DFT results

| compound | symmetry | functional | result |
|---|---|---|---|
| Mg2STe | R3m | DFT-r2SCAN | unit cell volume (hexagonal axes, 24 atoms) 668.7 Å³; volume per atom 27.86 Å³ |
| PbLa<sub>2</sub>S<sub>4</sub> | No. 122 | r²SCAN+rVV10 | unit cell volume 674.8 Å³; number of formula units Z 4 |